First-principles data

Task: estimate the r2SCAN+rVV10 result for K2Te(111) [Fm-3m]/AlPO4(0001) [P3121].
Answer: work of separation 0.881 J/m², shortest distance across 2.52 Å and interface dipole -2.62 eV

Q: What does r2SCAN+rVV10 give for NbTe2(10-1) [C2/m]/SrGeO3(11-1) [C2/c] (remark: this method failed a lab check: work of separation)?
A: The work of separation is 0.38 J/m².